r2SCAN predicts that Nb2Ir6Al3Si (space group I4mm) has a unit cell volume of 338.5 Å³, a number of formula units Z of 2 and a volume per atom of 14.10 Å³.

HSE06+D3 gives ZnIn2SiSb4 (space group I-42m) a unit cell volume (16 atoms) of 475.7 Å³.

r2SCAN predicts that LiYH4 (space group P-42c) has a unit-cell volume (24 atoms) of 263.0 Å³ and a volume per atom of 10.96 Å³.

PET-MAD-S 1.6 (machine-learned potential) gives In2GaAl2N5 (space group Cm) a volume of the unit cell (20 atoms) of 249.4 Å³.